Simulation summary

Task: estimate the HSE06@PBE result for MoSSe (space group No. 186) (+1.6% uniaxial strain along [1-100], other dimensions held).
Answer: computed smallest valence-to-conduction band gap at the same k-point 2.111 eV

Task: estimate the r2SCAN+D4 result for S8O (space group P-1).
Answer: density ρ 2.08 g cm⁻³ and formation energy ΔE$_{cp}$ relative to the most competing phases 66 meV/atom
Experimentally, S8O (Pca21) has a density of 2.13 g/cm³.

Task: estimate the HSE06 result for LiSr4AsSe3 (space group P3m1).
Answer: computed smallest direct gap 2.47 eV

Task: estimate the PET-OMAD-S (machine-learned potential) result for PdAuInSb (space group P3m1).
Answer: elastic tensor component C$_{44}$ 39.25 GPa, ν$_{H}$ 0.383, aggregate compressional wave velocity V$_{P}$ 3.510 km s⁻¹, aggregate shear-wave velocity V$_{S}$ 1.530 km s⁻¹ and elastic-constant Debye temperature T$_{D}$ 186.5 K

Task: estimate the r2SCAN+rVV10 result for Ba$_{2}$H$_{2}$BrF (space group No. 156).
Answer: V/N 21.6 A^3/atom

Task: estimate the PBE with independent particles and HSE06's gap, where absorption reaches 1 per μm result for dipotassium ditelluride (KTe) (space group No. 194) (gap: HSE06, wavelength: 589, thickness: 500).
Answer: optical absorption edge taken at α = 1 μm⁻¹ 1.46 eV

Task: estimate the r2SCAN result for molybdenum rhenium phosphide (Mo$_{4}$ReP$_{5}$) (space group No. 187).
Answer: magnetic moment per atom 0.00 μ_B/atom

Q: What does PBE give for lanthanum cobalt nickel boride (LaCo$_{2}$Ni$_{2}$B$_{4}$) (space group No. 77)?
A: The incompressibility is 190 GPa.

Q: What does r2SCAN+rVV10 give for cesium sodium tungsten sulfide (CsNaWS$_{4}$) (space group No. 82)?
A: The density ρ is 3.60 g cm⁻³, the formation energy ΔE$_{cp}$ relative to the most competing phases is 57 meV/atom and the cohesion energy is 4.27 eV atom⁻¹.

Q: What does AM05 give for MgCdHf2Re4Fe4 (space group P1)?
A: The computed E$_{gap}$ is 0.00 eV.

Q: What does the RPA on formation and cohesion (on PBEsol's orbitals) give for Li$_{3}$Tl$_{2}$ intermetallic (space group No. 166)?
A: The ACFDT-RPA formation energy is -0.24 eV atom⁻¹ and the RPA cohesive energy is 1.97 eV atom⁻¹.

Q: What does the RPA on formation and cohesion (on PBEsol's orbitals) give for KTl intermetallic (space group No. 194)?
A: The RPA cohesive energy is 1.54 eV atom⁻¹ and the ACFDT-RPA formation energy is -0.05 eV atom⁻¹.
Experimentally, KTl (Cmce) has a formation enthalpy of -13.5 kcal/mol (298 K).

Q: What does LDA give for Sn2GeSi5 (space group Pm)?
A: The enthalpy of mixing ΔH$_{mix}$ from the Pm end members Sn$_{3}$Si$_{5}$ and Ge$_{3}$Si$_{5}$ is 6.517 meV/atom.

Task: estimate the HSE06 result for InBN$_{2}$ (space group No. 115).
Answer: computed smallest valence-to-conduction band gap at the same k-point 2.043 eV

Task: estimate the HSE06@PBE result for mercury aluminum sulfide (HgAl$_{2}$S$_{4}$) (space group No. 82).
Answer: computed E$_{gap}$ 3.29 eV

Q: What does r2SCAN give for lithium barium arsenide (LiBaAs) (space group No. 194)?
A: The density ρ is 4.44 g cm⁻³ and the cohesion energy is 3.35 eV atom⁻¹.